crystal  symmetry  functional  result
V2Se5  P2_1/m  rVV10  N(E) within ~0.4 eV of EF 0.494 states/eV per atom; spin polarization near EF 48.73 %; highest spin moment of any atom 1.158 μ_B
SrCo2Al9  P6/mmm  TPSS  N(E) within ~0.4 eV of EF 0.212 states/eV per atom